First-principles data

At the r2SCAN with spin–orbit coupling level, p-type transport in orthorhombic Sn3Ti2O10 [Cmm2] shows an absolute Seebeck coefficient S(T = 900 K) at doping level N = 1e+18 cm⁻³ of 698 μV/K, an absolute Seebeck coefficient S(T = 900 K) at doping level N = 1e+19 cm⁻³ of 500 μV/K, an absolute Seebeck coefficient S(T = 900 K) at doping level N = 1e+20 cm⁻³ of 304 μV/K and an absolute Seebeck coefficient S(T = 900 K) at doping level N = 1e+21 cm⁻³ of 130 μV/K.